Ca2MgGa3Al4 (space group P-4m2) by r²SCAN -> absorption of a small sphere in water (400 to 700 nm) 9.0 μm²/μm³, absorption of a small sphere in water (700 to 1350 nm) 4.9 μm²/μm³
Sc8C3OSe4 (space group R-3m) by r²SCAN -> absorption of a small sphere in water (400 to 700 nm) 11 μm²/μm³, absorption of a small sphere in water (700 to 1350 nm) 8.2 μm²/μm³
TiPd9Zn2 (space group P4/mmm) by r²SCAN -> absorption of a small sphere in water (400 to 700 nm) 12 μm²/μm³, absorption of a small sphere in water (700 to 1350 nm) 4.1 μm²/μm³
YAg3Zn2 (space group #194) by r²SCAN -> absorption of a small sphere in water (400 to 700 nm) 28 μm²/μm³, absorption of a small sphere in water (700 to 1350 nm) 3.0 μm²/μm³
ScHf2Pd4Ge4 (space group Immm) by r²SCAN -> absorption of a small sphere in water (400 to 700 nm) 12 μm²/μm³, absorption of a small sphere in water (700 to 1350 nm) 4.5 μm²/μm³
Y6CuSe3S2 (space group #12) by r²SCAN -> absorption of a small sphere in water (400 to 700 nm) 29 μm²/μm³, absorption of a small sphere in water (700 to 1350 nm) 9.5 μm²/μm³
Ti3Mn2 (space group #123) by r²SCAN -> absorption of a small sphere in water (400 to 700 nm) 12 μm²/μm³, absorption of a small sphere in water (700 to 1350 nm) 6.1 μm²/μm³
Y2WMoC3 (space group #8) by r²SCAN -> absorption of a small sphere in water (400 to 700 nm) 15 μm²/μm³, absorption of a small sphere in water (700 to 1350 nm) 6.4 μm²/μm³
CaCoGe3 (space group #107) by r²SCAN -> absorption of a small sphere in water (400 to 700 nm) 15 μm²/μm³, absorption of a small sphere in water (700 to 1350 nm) 4.5 μm²/μm³
La3Ag4Sn2 (space group #12) by r²SCAN -> absorption of a small sphere in water (400 to 700 nm) 22 μm²/μm³, absorption of a small sphere in water (700 to 1350 nm) 5.3 μm²/μm³
Mg3CuAu12 (space group #123) by r²SCAN -> absorption of a small sphere in water (400 to 700 nm) 26 μm²/μm³, absorption of a small sphere in water (700 to 1350 nm) 1.3 μm²/μm³
Hf3Ru3GeAs2 (space group #189) by r²SCAN -> absorption of a small sphere in water (400 to 700 nm) 10 μm²/μm³, absorption of a small sphere in water (700 to 1350 nm) 4.1 μm²/μm³